Ag9Pd in P4/m, no. 83; SevenNet-0 (machine-learned potential); lowest ω_opt(Γ) (< 0 if imaginary) 68.27 cm-1
Pb3SSe2 in P-3m1, no. 164, +1.5% biaxial strain parallel to (0001), zero out-of-plane strain; DFT (r2SCAN); lowest ω_opt(Γ) (< 0 if imaginary) -30.55 cm-1
Hg2SeTe in P3m1, no. 156; DFT (r2SCAN); lowest ω_opt(Γ) (< 0 if imaginary) 15.70 cm-1
SnGe2Si3N8 in R-3m, no. 166; DFT-PBEsol; lowest ω_opt(Γ) (< 0 if imaginary) 172.2 cm-1; orientationally averaged electronic relative permittivity εr,∞ 6.263; average κL at 300 K 38.09 W m⁻¹ K⁻¹; κL (⊥ c, 300 K) 36.48 W m⁻¹ K⁻¹; c-axis κ_lat at 300 K 41.29 W m⁻¹ K⁻¹; average lattice thermal conductivity of the isotopically pure crystal at 300 K 40.34 W m⁻¹ K⁻¹